Calculated properties

Ca2AgIn in Fm-3m, #225 was studied in r2SCAN meta-GGA, where its total spin moment equals 0.00 μB/formula unit.
ThZr2S6 in P31m, #157 was studied in r2SCAN+rVV10, where its magnetic moment equals 0.00 μB per formula unit.
Li2GdScF8 in I-4, #82 was studied in r2SCAN meta-GGA, where its total spin moment equals 7.00 μB/formula unit.
Within r2SCAN meta-GGA, Ga2SbAs in Pmc21, #26 is found to have a magnetic moment of 0.00 μB per formula unit.
Within OFR2, Heusler FeCo2In in Fm-3m is found to have a net moment of 5.16 μB/formula unit.
TlPd2S3 in P-3m1, #164 was studied in r2SCAN meta-GGA, where its total spin moment per formula unit equals 0.00 μB.
Within DFT (PBEsol), dysprosium orthoaluminate (DyAlO3) in R-3c, #167 (remark: other calculations of this phase find no net moment) is found to have a net moment per formula unit of 5.0 μB.
MgPtSn in P-62m, #189 was studied in r2SCAN meta-GGA, where its magnetic moment per formula unit equals 0.00 μB.
zinc telluride (ZnTe) in P63/mmc, #194 was studied in DFT (PBE), where its net magnetic moment equals 0.00 μB per formula unit.
Within WC, MnAu2In in Pmmm is found to have a magnetic moment of 0.00 μB/formula unit.
Mg15AlTe8Se8 in R3m, #160 was studied in HSEsol, where its net magnetic moment equals 0.00 μB per formula unit.
TiPt2Al3 in Pn-3m, #224 was studied in r2SCAN meta-GGA, where its total magnetic moment equals 1.77 μB per formula unit.
IrCo in R-3m, #166 was studied in DFT (PBE) (remark: not the ground state), where its net moment per formula unit equals 1.67 μB.
Within r2SCAN meta-GGA, Rb3Ni2ZnF9 in P4/mmm, #123 is found to have a total spin moment of 0.00 μB/formula unit.
Li3AuTe2 in R-3c, #167 was studied in r2SCAN+rVV10, where its magnetic moment per formula unit equals 0.00 μB.
Y4CuTe in Pnma, #62 was studied in r2SCAN meta-GGA, where its total spin moment equals 1.73 μB per formula unit.